Calculated properties

Q: What does rVV10 give for BiAs7S12 (space group #6)?
A: The unit cell volume (Z = 1) is 463.9 Å³.

Q: What does r2SCAN meta-GGA give for Mo5CrLa36O72 (space group #2)?
A: The unit cell volume (114 atoms) is 1817 Å³.

Task: estimate the SevenNet-0 (machine-learned potential) result for NiCaBa (space group #11) (remark: doubtful: it relaxed to a cell whose proportions differ from the given one's by over 8%).
Answer: volume of the unit cell (6 atoms) 206.6 Å³ and volume per atom 34.44 Å³

Task: estimate the r2SCAN meta-GGA result for NiSc2As2 (space group #186).
Answer: volume of the conventional unit cell (10 atoms) 175.2 Å³